Calculated properties

At the r2SCAN+rVV10 level, Y2Ni2In (space group Cmmm) shows a unit cell volume (Z = 2) of 200.7 Å³.